compound  space group  functional  volume at 300 K with vibrations by HSE06 [Å³ per atom]  share of the positive part of the expansion at 300 K that modes with a negative Grüneisen parameter cancel, by HSE06 [%]
YAgO₂  R3̄m, no. 166  first-order quasi-harmonic phonons in HSE06 (with r²SCAN's k-mesh correction)  16.63  23